We ran MS0 on SrCaCdAsSb (space group Cmc21) (+2% uniaxial strain along [100]) and found that its E(ε) − E(0) is 2.708 meV/atom and its uniaxial tensile stress (negative in compression) is 1.498 GPa.